{"formula": "RhY5Te4", "sg": "#139", "xc": "r2SCAN+rVV10", "imaginary part of the interband dielectric function at 0.5 eV": 22, "imaginary part of the interband dielectric function at 0.75 eV": 16, "imaginary part of the interband dielectric function at 1 eV": 12, "imaginary part of the interband dielectric function at 1.25 eV": 5.9, "imaginary part of the interband dielectric function at 1.5 eV": 4.6, "imaginary part of the interband dielectric function at 2 eV": 4.4}
{"formula": "Ga-1212 GaCu2EuSr2O7", "xc": "r2SCAN", "incompressibility [GPa]": 125}
{"formula": "SnMg2Br6", "sg": "#162", "xc": "r2SCAN+rVV10", "Br-site Vzz [×10²¹ V/m²]": -5.12, "ηQ(Br)": 0.00, "unsigned quadrupole coupling constant (QCC) of Br [MHz]": 38.2, "position of the highest-frequency peak in the bromine NQR spectrum [MHz]": 19.1}
{"formula": "Tl3Pr", "sg": "#221", "xc": "r2SCAN", "remark": "metallic, and in good metals electrons carry most of the heat", "ratio of bulk modulus to shear modulus": 2.49, "longitudinal wave speed cL [km/s]": 2.68, "transverse speed of sound [km/s]": 1.37, "mean sound velocity vm [km/s]": 1.53, "Debye temperature TD [K]": 151, "theoretical minimum κL [W m-1 K-1]": 0.33}